Simulation summary

crystal & space group & method & result \\
\hline
Cs(O2)4 & C2/m & r2SCAN & nearest-neighbour O–O distance 1.23 Å; shortest Cs–O bond length 3.28 Å \\
tetragonal Ca$_{2}$Au$_{4}$ZnGa$_{3}$ & P-4m2 & r2SCAN & spectral extent of optical hyperbolicity 0.00 eV; average imaginary part of the interband relative permittivity (800–2500 nm) 39 \\